DFT results

| Compound | Symmetry | System | Theory | Calculated minimum direct band gap [eV] |
|---|---|---|---|---|
| ScIn2AlN4 | R-3m | +3.6% biaxial strain in the (0001) plane, other dimensions held | vdW-DF-cx | 1.198 |